{"compound": "Cd2AsI", "space_group": "I-42d", "method": "DFT-PBEsol", "volume [Å³ per atom]": 32.9}
{"compound": "CsIn4Cl5", "space_group": "I4/m", "method": "DFT-PBEsol", "volume [Å³ per atom]": 33.0}